First-principles data

KGaCl$_4$ (potassium gallium chloride) (I-4) by HSE06 => calculated bandgap 6.07 eV